Simulation summary

At the DFT-PBEsol level, monoclinic Ca4Au2S [P21/m, monoclinic] shows a formation energy of -0.83 eV per atom.
According to SevenNet-0 (machine-learned potential), monoclinic Y5Si2O12 [C2/m, monoclinic] has a formation energy of -3.22 eV per atom.
According to r2SCAN+rVV10, trigonal PtC [P3, trigonal] has a formation energy of 0.07 eV per atom.
At the OFR2 level, InBi2Se4 [Pbam] (remark: doubtful: it includes the strain energy of another functional's geometry) shows a formation energy of -0.37 eV per atom.
At the DFT-HSE06 level, tetragonal BaCuZnAs2 [I-4m2, tetragonal] (remark: doubtful: it includes the strain energy of another functional's geometry) shows a formation energy of -0.66 eV per atom.
According to DFT-PBEsol, monoclinic AgAl4O7 [C2/m, monoclinic] has a formation energy of -2.53 eV per atom.
At the r2SCAN+rVV10 level, Y8Ge3AsTe4 [R-3m] shows a formation energy of -1.53 eV per atom.
At the DFT-r2SCAN level, tetragonal V6MoFe [P4/mmm, tetragonal] shows a formation energy of -0.05 eV per atom.
At the r2SCAN+U level, BaDy2CuO5 [Pnma] shows a formation energy of -3.10 eV per atom.
According to SevenNet-l3i5 (machine-learned potential), cubic CoCu [Pm-3m, cubic] has a formation energy of 0.24 eV per atom.
According to SOGGA, Pd2Te [P63/mmc] has a formation energy of -0.25 eV per atom.
At the DFT-r2SCAN level, tetragonal Ni5Rh2Ir [I4/mmm, tetragonal] shows a formation energy of 0.03 eV per atom.
According to DFT-PBEsol, tetragonal Ba2LuO3Cl [P4/nmm, tetragonal] has a formation energy of -3.06 eV per atom.
According to DFT (LDA), hexagonal Hf2SiN [P63/mmc, hexagonal] has a formation energy of -1.40 eV per atom.
According to r2SCAN+U+rVV10, Cs2MgNiBr6 [R-3m] has a formation energy of -1.56 eV per atom.
According to r2SCAN+U, monoclinic NbV2O6 [Pc, monoclinic] has a formation energy of -2.70 eV per atom.